Simulation summary

Formula  Space group  Method  Remark  Bulk over shear modulus  Longitudinal sound speed [km/s]  Transverse sound speed [km/s]  Mean sound speed [km/s]  Debye temperature [K]  Minimum lattice thermal conductivity [W/(m K)]  lab value
BaMnBiF  P4/nmm  r2SCAN+rVV10  -  1.78  3.37  1.91  2.12  216  0.47  -
C8H8N2O3  P-1  r2SCAN+rVV10  -  2.43  4.07  2.10  2.35  335  1.1  -
Nb2CrFe3  R-3m  r2SCAN  metallic, and in good metals electrons carry most of the heat  1.94  5.85  3.24  3.61  450  1.2  -
SrCoO3  Cmc21  r2SCAN+U  metallic, and in good metals electrons carry most of the heat  1.61  6.43  3.75  4.16  550  1.5  -
CaCoGa6  P4/mmm  r2SCAN  metallic, and in good metals electrons carry most of the heat  2.10  4.65  2.51  2.80  321  0.80  -
Sr4GaSb4  P42/nmc  r2SCAN+rVV10  metallic, and in good metals electrons carry most of the heat  2.21  3.54  1.88  2.10  192  0.38  -
Ca2AuN  R-3m  r2SCAN  -  1.82  4.21  2.37  2.64  288  0.67  -
C2H2N4O3  P21/c  r2SCAN+rVV10  -  2.23  4.18  2.21  2.48  344  1.0  -
LaY2SnC  P4/mmm  r2SCAN  metallic, and in good metals electrons carry most of the heat  1.39  5.08  3.08  3.40  345  0.73  -
Y2IrPd3In2  P3m1  r2SCAN  metallic, and in good metals electrons carry most of the heat  3.11  4.18  1.98  2.23  244  0.61  -
molybdenum sulfide selenide (MoSeS)  P-6m2  r2SCAN+rVV10  -  1.44  4.18  2.51  2.78  308  0.71  -
LaYTeO6  P-31c  r2SCAN  -  2.32  5.93  3.10  3.47  420  1.1  -
tin monosulfide (SnS)  P212121  r2SCAN+rVV10  -  1.91  2.83  1.57  1.75  177  0.38  SnS (Pnma): longitudinal speed of sound 3715 m/s (ultrasonic pulse echo), transverse speed of sound 1701 m/s (ultrasonic pulse echo); SnS (phase not stated): Debye temperature 270 K (80 K)
LuBiO2  R-3m  r2SCAN  metallic, and in good metals electrons carry most of the heat  2.69  4.29  2.14  2.40  275  0.71  -
Ca3RhCu  Pmmn  r2SCAN  metallic, and in good metals electrons carry most of the heat  2.36  3.83  1.99  2.23  227  0.51  -
SrMn2Si2  I4/mmm  r2SCAN  metallic, and in good metals electrons carry most of the heat  1.12  5.78  3.69  4.06  452  1.0  -
HfTi4Sn  P6/mmm  r2SCAN  metallic, and in good metals electrons carry most of the heat  1.72  5.15  2.94  3.27  368  0.87  -
Ti4ZnAl11  P4mm  r2SCAN  metallic, and in good metals electrons carry most of the heat  1.26  7.99  4.97  5.47  654  1.6  -
LaI2F  P63/mmc  r2SCAN+rVV10  -  1.91  2.87  1.59  1.78  168  0.34  -
YRh4In3  R-3m  r2SCAN  metallic, and in good metals electrons carry most of the heat  2.81  4.72  2.32  2.60  300  0.78  -
barium cuprate (BaCuO2)  Cmcm  r2SCAN  -  2.50  4.54  2.32  2.60  306  0.80  -
half-Heusler TiPtSn  -  r2SCAN  -  2.40  4.82  2.50  2.79  308  0.75  -
Sc3GaC  Pm-3m  r2SCAN  metallic, and in good metals electrons carry most of the heat  1.15  7.59  4.82  5.30  604  1.4  -
ZrCo4Sn6  I-42m  r2SCAN  metallic, and in good metals electrons carry most of the heat  2.23  4.71  2.49  2.79  315  0.78  -
Ti2PdPt9  P4/mmm  r2SCAN  metallic, and in good metals electrons carry most of the heat  2.65  4.59  2.30  2.58  311  0.84  -
MgPd6Si4  P-6m2  r2SCAN  metallic, and in good metals electrons carry most of the heat  4.04  5.29  2.28  2.58  312  0.91  -
Ca3Mg2Al4  C2/m  r2SCAN  metallic, and in good metals electrons carry most of the heat  1.22  6.51  4.07  4.48  462  0.98  -
LaAgOS  P4/nmm  r2SCAN  -  2.09  4.47  2.42  2.70  302  0.73  -
C4H3KN2O4  C2/c  r2SCAN+rVV10  -  2.72  3.65  1.81  2.03  271  0.81  -
ZrPdAs  Pmmn  r2SCAN  metallic, and in good metals electrons carry most of the heat  2.55  5.20  2.64  2.96  341  0.87  -
C14H11N3O2  P-1  r2SCAN+rVV10  -  2.55  3.35  1.70  1.91  265  0.82  -
CrPS  P213  r2SCAN  -  1.45  7.27  4.36  4.82  565  1.4  -